DFT results

crystal; space group; functional; result
C6H14O2S2; P-1, no. 2; r²SCAN+rVV10; "2p orbital population per C atom (occupied states) 3.2; band center ε_2p − E_VBM of occupied C states -5.11 eV; 1s orbital population per H atom (occupied states) 0.7; band center ε_1s − E_VBM of occupied H states -5.52 eV; 2p orbital population per O atom (occupied states) 4.8; band center ε_2p − E_VBM of occupied O states -2.90 eV"
Ag4Mn3Te8; R-3m; r²SCAN+rVV10; "5p orbital population per Te atom (occupied states) 4.6; DOS-weighted average of E − EF over occupied Te 5p states -2.92 eV"